Simulation summary

RbKMnBr₄ (#11) was studied in r²SCAN+U+rVV10, where its cell volume (14 atoms) equals 483.1 Å³. Within r2SCAN, Li₂EuAs₂ (#139) is found to have a cell volume (Z = 2) of 196.4 Å³. RuCo₄Ga₃ (#123) was studied in SOGGA11, where its cell volume (8 atoms) equals 100.2 Å³. Within r2SCAN, HfPtRhIn (#216) is found to have a cell volume (Z = 4) of 276.1 Å³. C₁₀H₁₂N₄O₅S (#1) was studied in r²SCAN+rVV10, where its cell volume equals 292.5 Å³ and its number of atoms in the cell equals 32. Y₂FeCo₂ (#71) was studied in r2SCAN, where its cell volume (Z = 2) equals 180.8 Å³ and its volume per atom equals 18.08 Å³. Within r²SCAN+rVV10, Au₃Pd (#69) is found to have a cell volume (Z = 4) of 264.5 Å³. ScNbCo2Sb2 (Pmn21) was studied in r2SCAN, where its cell volume (Z = 2) equals 213.8 Å³.